1. ZnCdHg2S2Te2 (P3m1): LDA volume of the conventional unit cell 436.6 Å³, number of formula units Z 2, volume per atom 27.29 Å³
2. orthorhombic Te2SeO7 (Pmn2_1): r²SCAN+D4 unit cell volume 304.6 Å³, number of formula units Z 2
3. trigonal Cd2SeTe (P3m1): SG4 volume of the conventional unit cell 124.7 Å³, number of formula units Z 1, volume per atom 31.18 Å³
4. rhombohedral Mg4HgTe5 (R-3m): revTPSS volume of the conventional unit cell (hexagonal axes) 800.8 Å³, number of atoms in the cell 30, volume per atom 26.69 Å³
5. rhombohedral In4AlP5 (R3m): GFN1-xTB (tight binding) cell volume V (hexagonal axes) 762.7 Å³, number of atoms in the cell 30
6. triclinic SrGeO2 (P1): r2SCAN conventional cell volume (80 atoms) 1324 Å³
7. tetragonal Nb2Ge3 (I4/mmm): r2SCAN volume of the unit cell 164.4 Å³, number of formula units Z 2
8. tetragonal Sc2InGaN4 (P4/mmm): PBEsol volume of the conventional unit cell (8 atoms) 89.90 Å³
9. Rb2Pt (P63/mmc): r2SCAN cell volume V (Z = 2) 202.1 Å³, volume per atom 33.69 Å³
10. LaZn2 (P6/mmm): r2SCAN unit cell volume (3 atoms) 68.12 Å³
11. rhombohedral Sr2AuP (R-3m): r2SCAN unit cell volume (hexagonal axes, Z = 3) 378.5 Å³
12. triclinic CdOI2 (P-1): r²SCAN+rVV10 unit cell volume (Z = 12) 1370 Å³, volume per atom 28.54 Å³
13. orthorhombic CaAg2GeS4 (I222): r2SCAN unit cell volume 350.1 Å³, number of atoms in the cell 16
14. tetragonal Zn8Al (I4/mmm): r2SCAN unit-cell volume (18 atoms) 269.8 Å³, volume per atom 14.99 Å³
15. trigonal CdBi2 (P-3m1): PBEsol conventional cell volume 90.09 Å³, number of atoms in the cell 3, volume per atom 30.03 Å³
16. trigonal CsKSnF6 (P3m1): PBEsol unit cell volume (Z = 1) 157.5 Å³
17. SiGe (Cm): r2SCAN unit cell volume 341.6 Å³, number of atoms in the cell 16
18. tetragonal Ni3IrPt4 (I4/mmm): SevenNet-l3i5 (machine-learned potential) cell volume 222.3 Å³, number of atoms in the cell 16, volume per atom 13.89 Å³
19. cubic LiBaCl3 (Pm-3m): r2SCAN cell volume V 116.0 Å³, number of formula units Z 1, volume per atom 23.20 Å³
20. rock-salt SnTe (Fm-3m): PET-MAD-S 1.6 (machine-learned potential) unit cell volume 260.8 Å³, number of formula units Z 4
21. GdCu4Al8 (I4/mmm): r2SCAN cell volume V 390.3 Å³, number of atoms in the cell 26
22. orthorhombic Mg2CoRhSi (Pmc2_1): MACE-MPA-0 (machine-learned potential) unit cell volume (Z = 2) 151.3 Å³
23. cubic Be6NiO8 (Fm-3m): PBEsol volume of the unit cell 397.5 Å³, number of formula units Z 4
24. rhombohedral Ru2RhNi2Pt5 (R-3m): r2SCAN volume of the unit cell (hexagonal axes) 425.6 Å³, number of formula units Z 3, volume per atom 14.19 Å³